DFT results

Task: estimate the r²SCAN+rVV10 result for BrCsO6Sb4 (P6/mmm).
Answer: electric field gradient (EFG) V_zz at bromine nuclei 0.178 ×10²¹ V/m², bromine electric field gradient (EFG) asymmetry parameter 0.00, Br quadrupolar coupling constant C_Q (absolute value) 1.33 MHz and highest nuclear quadrupole resonance frequency of bromine 0.665 MHz

Task: estimate the r²SCAN+rVV10 result for Sr2ZnAsP (Cmc21).
Answer: root-mean-square displacement of arsenic atoms along a at 298 K 0.084 angstrom, root mean square displacement (RMSD) of As along the crystallographic b axis at 298 K 0.094 angstrom, u_rms of As along c at 298 K 0.117 angstrom, root-mean-square displacement of phosphorus atoms along a at 298 K 0.085 angstrom, root mean square displacement (RMSD) of P along the crystallographic b axis at 298 K 0.112 angstrom and u_rms of P along c at 298 K 0.091 angstrom

Task: estimate the r²SCAN + spin-orbit coupling result for electrons as charge carriers in AgGeRhS4 (Imma) (remark: The undoped crystal's own electrons and holes change the coefficient by 10 μV/K or more up to 10¹⁸ per cm³ at 900 K, and the second set's often at heavier doping and lower temperature too. Those values hang on the gap, and on giving electrons and holes the same relaxation time. r2SCAN usually makes a gap too narrow. HSE06 gives these bands a gap of 1.52 eV).
Answer: thermopower S with 1e+18 carriers/cm³ at 600 K -625 uV/K, thermopower S with 1e+19 carriers/cm³ at 600 K -430 uV/K, thermopower S with 1e+20 carriers/cm³ at 600 K -250 uV/K and thermopower S with 1e+21 carriers/cm³ at 600 K -105 uV/K

Task: estimate the DFT-HSE06 result for NbZrMo4 (F-43m).
Answer: heat of formation -0.03 eV/atom

Q: What does DFT-r2SCAN give for Ba4BiOSb (I4mm)?
A: The powder d_eff is 21.9 pm/V, the max. d_SHG (all polarizations parallel) is 49.1 pm/V and the nonlinear optical Miller delta δ_M is 0.055 pm/V.

Task: estimate the r²SCAN with HSE06 band edges result for Ti substituting for Nb (Ti_Nb) in MgNb2O6 (Pbcn).
Answer: (3+/2+) level relative to the valence band maximum 0.70 eV, (3+/2+) level's depth below the conduction band minimum 4.50 eV, (2+/1+) level relative to the valence band maximum 0.79 eV and (2+/1+) level's depth below the conduction band minimum 4.41 eV

Q: What does DFT-r2SCAN give for O6WY2 (P4_2/mnm)?
A: The heat of formation is -3.23 eV/atom.
Experiment gives O6WY2 (P2/c) a formation enthalpy of -2929 kJ/mol.

Task: estimate the r²SCAN+rVV10 result for Bi2In2Se5 (P3m1).
Answer: compression modulus 31 GPa

Q: What does r²SCAN+rVV10 give for AsCrORa (P4/nmm)?
A: The Cr–As nearest-neighbor distance is 2.51 angstrom and the Ra–O nearest-neighbor distance is 2.57 angstrom.

Task: estimate the DFT-r2SCAN result for N2NaTa (I-42d).
Answer: electron effective mass 0.68 m₀

Q: What does r²SCAN+U and HSE06 give for NiO6PbSe2 (Cmc2_1) (remark: signs depend on the cell's orientation)?
A: The piezoelectric constant e15 is 1.68 C/m2, the piezoelectric constant e24 is 0.62 C/m2, the piezoelectric constant e31 is 0.15 C/m2, the piezoelectric constant e32 is 0.26 C/m2 and the piezoelectric constant e33 is 0.14 C/m2.

Q: What does r²SCAN+rVV10 give for Ga2GeO5 (P2_1/c)?
A: The heat of formation is -2.02 eV/atom.